At the r²SCAN level, KEuCu2Te4 in P4mm shows a calculated E<sub>gap</sub> of 0.00 eV.